Simulation summary

Formula  Space group  Functional  Remark  Result
orthorhombic perovskite CaZrO₃  -  DFT-HSE06  -  net magnetic moment 0.00 μB/formula unit
Fe₃PtCo  P4mm  DFT-PBEsol  doubtful; another spin order may be lower  total spin moment 10.22 μB per formula unit
In₂MnHf₂S₆  C2/m  DFT-r2SCAN  another spin order may be lower  net moment per formula unit 5.00 μB
Ni₆Ir  P1̄  DFT-r2SCAN  -  magnetic moment per formula unit 5.29 μB
Fe₂Au₆Li  C2/m  mBEEF  another spin order may be lower  net moment per formula unit 6.69 μB
Ti₃O₃F₆·H₂O  Cmm2  r2SCANh  -  total spin moment 0.00 μB per formula unit
VZnCd2Sn3  C2/m  DFT-r2SCAN  not the ground state  total magnetic moment 2.58 μB/formula unit
Sr₂Cu₂IrO₅  P1̄  DFT-r2SCAN  the magnetic order is undecided  net moment per formula unit 1.0 μB
FeTeO₃F  P2₁/c  DFT-r2SCAN  -  total spin moment per formula unit 0.00 μB
Mn₆Cu₃Ga  P4mm  DFT-r2SCAN  -  net magnetic moment 0.06 μB per formula unit
CdGa₂GeN₄  I4̄2m  DFT-r2SCAN  -  magnetic moment 0.00 μB/formula unit
TiGa₃Si₂  P6/mmm  DFT-r2SCAN  -  total magnetic moment 0.00 μB per formula unit